Formula & Space group & Functional & Result \\
\hline
orthorhombic ZnCuNb & #63 & LDA & volume of the conventional unit cell 166.3 Å³; number of formula units Z 4 \\
MgTi35 & P-6m2 & r2SCAN & unit cell volume 625.7 Å³; number of formula units Z 1 \\
orthorhombic Si$_2$GeO$_6$ & #21 & PBEsol & cell volume 263.8 Å³; number of atoms in the cell 18 \\
FeB-type manganese monoboride & - & r²SCAN+D3 & cell volume V 65.84 Å³; number of atoms in the cell 8 \\
TlSnSe3 & P-31m & r²SCAN+D3(BJ) & unit cell volume (10 atoms) 286.6 Å³; volume per atom 28.66 Å³ \\
NiFe2Co & P-6m2 & PBE & unit cell volume 45.12 Å³; number of atoms in the cell 4 \\
triclinic C$_{10}$H$_6$Br$_2$AgI$_4$N$_2$ & #2 & r²SCAN+D3(BJ) & volume of the unit cell 456.8 Å³; number of atoms in the cell 25; volume per atom 18.27 Å³ \\
cubic B$_4$AsP$_3$ & #215 & PBEsol & unit cell volume (Z = 1) 96.34 Å³ \\